DFT results

Compound, Space group, Method, Result
MgIn₂SnAs₄, "Aem2, #39", DFT (r2SCAN), unit cell volume (Z = 4) 897.1 Å³
TaSn2S6, R-3, rVV10, unit cell volume (hexagonal axes) 628.4 Å³; number of formula units Z 3
ordered GaSb₀.₇₅As₀.₂₅, "P4̄3m, #215", DFT (LDA), unit cell volume 210.9 Å³; number of atoms in the cell 8; volume per atom 26.37 Å³
Sc3ZrRh4, R-3m, DFT (r2SCAN), "unit cell volume (hexagonal axes, Z = 3) 405.6 Å³"
PbAs₂O₆, "P3̄1m, #162", DFT (r2SCAN), unit cell volume (Z = 1) 114.5 Å³
Cd₂ZnO₃, "P6̄m2, #187", SevenNet-0 (machine-learned potential), unit cell volume (12 atoms) 177.3 Å³
NaAgOsBr6, P-31c, r2SCAN+rVV10, unit cell volume 483.3 Å³; number of formula units Z 2
LiMgHfPd, P4/nmm, DFT (r2SCAN), unit cell volume 142.6 Å³; number of atoms in the cell 8
GaAl₄As₅, "R3m, #160", GFN1-xTB (tight binding), unit cell volume (hexagonal axes) 664.1 Å³; number of formula units Z 3
WNbC2, P-6m2, PBEsol+SOC, unit cell volume 43.37 Å³; number of formula units Z 1; volume per atom 10.84 Å³
Sc₂InN₃, "I4/mmm, #139", DFT (LDA), unit cell volume 137.0 Å³; number of formula units Z 2
Ca2SnSb2, C2/m, PET-MAD-S 1.6 (machine-learned potential), unit cell volume 294.9 Å³; number of formula units Z 2
Ta₃NbIr₅, "Imm2, #44", DFT (PBEsol), unit cell volume 280.2 Å³; number of atoms in the cell 18
MgAuGa₄, "I4/mcm, #140", DFT (PBEsol), unit cell volume 436.8 Å³; number of formula units Z 4
KAuC₂, "P4/mmm, #123", PET-OMAD-S (machine-learned potential), unit cell volume 92.40 Å³; number of atoms in the cell 4
Ni₂CuSn, "P6̄m2, #187", DFT (PBEsol), unit cell volume 59.34 Å³; number of atoms in the cell 4
Ni₆InGaN, "I4̄m2, #119", DFT (PBEsol), unit cell volume 201.3 Å³; number of atoms in the cell 18; volume per atom 11.18 Å³
CrGe₂S₃, "Immm, #71", DFT (PBEsol), unit cell volume 212.5 Å³; number of atoms in the cell 12; volume per atom 17.71 Å³
KVBr₆, "F4̄3m, #216", DFT (r2SCAN), unit cell volume 1080 Å³; number of formula units Z 4
InAl2SbAs2, Imm2, PET-OMAD-S+D3(BJ) (machine-learned potential), unit cell volume 307.8 Å³; number of atoms in the cell 12
CaLaIr, "P3m1, #156", DFT (r2SCAN), unit cell volume 99.79 Å³; number of atoms in the cell 3; volume per atom 33.26 Å³
Pt₅Au, "P4/mmm, #123", DFT (PBEsol), unit cell volume 92.08 Å³; number of formula units Z 1; volume per atom 15.35 Å³
Pb₂HfSnO₆, "Pmm2, #25", DFT (r2SCAN), unit cell volume (10 atoms) 139.9 Å³
CsVOF₄, "P2₁/c, #14", r2SCAN+rVV10, unit cell volume 466.5 Å³; number of formula units Z 4
InAlTe₃, "P6₃/mmc, #194", DFT (PBE), unit cell volume (Z = 2) 324.5 Å³; volume per atom 32.45 Å³
ordered InSe₀.₅S₀.₅, "P6̄m2, #187", PET-MAD-S 1.6+D3(BJ) (machine-learned potential), unit cell volume (8 atoms) 222.0 Å³
Ti₂WZn, "Fm3̄m, #225", r2SCAN+SOC, unit cell volume 248.7 Å³; number of atoms in the cell 16; volume per atom 15.54 Å³
Sr₄Sn₅As₆, "P3m1, #156", r2SCAN+rVV10, unit cell volume (Z = 1) 429.9 Å³; volume per atom 28.66 Å³
NbMo, "Pm3̄m, #221", DFT (PBEsol), unit cell volume 32.50 Å³; number of formula units Z 1; volume per atom 16.25 Å³
theta-CuAl2, I4/mcm, "PBEsol, at 300 K with vibrations, on the crystal relaxed again in that", unit cell volume 176.3 Å³; number of formula units Z 4
RhRuNbO₆, "P3̄1c, #163", DFT (r2SCAN), unit cell volume 192.8 Å³; number of formula units Z 2
Ti₂C, "P4₂/mnm, #136", MS-B86bl, unit cell volume (6 atoms) 79.66 Å³